Q: What does DFT (r2SCAN) give for a substitutional Mo impurity at the Ti site (Mo_{Ti}) in TiNi2ZnAl4 [I4/mmm] (1 out of 4)?
A: The ΔE_sub is 0.29 eV.

Task: estimate the DFT (r2SCAN) result for GaAl7 [Fm-3m].
Answer: unscreened Drude plasma frequency ħω_p 11.24 eV, lowest-energy plasmon 15.56 eV, plasmonic quality factor −ε1/ε2 at 633 nm 1.8, absorptance averaged over the solar spectrum in the opaque limit 9 %, visible light transmission (VLT) through a 10 nm film 7 % and mean imaginary part of the interband dielectric function from 800 to 2500 nm 59

Q: What does DFT-PBEsol give for a (10-10) film of Mo2Zn (about 12 Å thick ({211} on the underlying cubic axes))?
A: The cell length a is 2.629 angstrom, the lattice constant b is 4.416 angstrom, the nearest-neighbor distance averaged over all atoms is 2.514 angstrom and the distance between the outermost atomic planes is 9.731 angstrom.

Q: What does HSE06+SOC give for Al0.375Ga0.625As/GaAs0.6875P0.3125 on GaAs(001)?
A: The conduction band step from Al0.375Ga0.625As to GaAs0.6875P0.3125 is -0.129 eV, the valence band step from GaAs0.6875P0.3125 to Al0.375Ga0.625As is -0.133 eV, the computed band gap Eg of Al0.375Ga0.625As is 1.812 eV and the computed band gap Eg of GaAs0.6875P0.3125 is 1.550 eV.

Task: estimate the DFT (r2SCAN) result for LiZrGe [P4/nmm].
Answer: bulk modulus B0 81 GPa

Q: What does r²SCAN+rVV10 give for N23Si77 glass (mass density 2.402 g cm⁻³) (remark: a learned potential made the glass)?
A: The κ_min (Cahill-Pohl, 300 K) is 1.2 W/m-K, the high-temperature minimum thermal conductivity (Cahill model) is 1.5 W/m-K, the longitudinal sound velocity vl is 8.07 km/s and the transverse sound velocity vt is 4.75 km/s.

Q: What does DFT (r2SCAN) give for HfTi4Zn [P4/mmm]?
A: The computed energy gap including spin-orbit interaction is 0.00 eV.

Task: estimate the DFT (r2SCAN) result for Pd3InSb2 [Cmcm].
Answer: L* value 84, colour parameter a* -1, b* 7 and CIELAB chroma C* 7

Q: What does r²SCAN+rVV10 give for tetragonal ScVO4(101)/tetragonal Ga2AsP(001) [zincblende (100)]?
A: The interfacial work of separation is 0.913 J m⁻², the shortest interatomic distance across the interface is 1.94 angstrom and the interface dipole is -1.11 eV.

Task: estimate the DFT (r2SCAN) result for Ca3Zn2In [Cmmm].
Answer: calcium 3d density of states at the Fermi energy per eV per calcium atom 0.53, zinc 3d density of states at the Fermi energy per eV per zinc atom 0.005, indium 5s density of states at the Fermi energy per eV per indium atom 0.040 and indium 5p density of states at the Fermi energy per eV per indium atom 0.47

Task: estimate the r²SCAN+rVV10 result for K2BeVSe4 [Fddd].
Answer: zz component of the K electric-field-gradient tensor in its principal axis system 0.78 ×10²¹ V/m², quadrupole asymmetry parameter for potassium 0.03, K quadrupolar coupling constant CQ (absolute value) 1.14 MHz, highest ν_NQR(K) 0.568 MHz, zz component of the Be electric-field-gradient tensor in its principal axis system -0.04 ×10²¹ V/m² and zz component of the V electric-field-gradient tensor in its principal axis system -3.52 ×10²¹ V/m²

Q: What does DFT (r2SCAN) give for SrMg7Al5 [Imm2]?
A: The zz component of the Sr electric-field-gradient tensor in its principal axis system is -1.49 ×10²¹ V/m², the quadrupole asymmetry parameter for strontium is 0.03, the Sr quadrupolar coupling constant CQ (absolute value) is 11.0 MHz and the highest ν_NQR(Sr) is 1.83 MHz.